First-principles data

r2SCAN+U+rVV10 run on MnPa6Cl15 (Fmm2) finished: energy above hull = 146 meV/atom, density = 5.10 g/cm³, formation energy with spin-orbit coupling = -1.765 eV/atom
r2SCAN meta-GGA run on barite-type barium chromate(VI) finished: bulk modulus = 55 GPa [observed: bulk modulus = 53 GPa]
r2SCAN+rVV10 run on InSe on PtSSe finished: binding energy = 12.82 meV/Å², spacing = 3.57 Å, interface dipole = -0.008 eV
r2SCAN meta-GGA run on L1₂-ordered Pt₃Ag, evaluated at temperature T = 600 K finished: median free path (heat carriers) = 5.5 nm, median speed (heat carriers) = 1.7 km/s, median lifetime (heat carriers) = 2.9 ps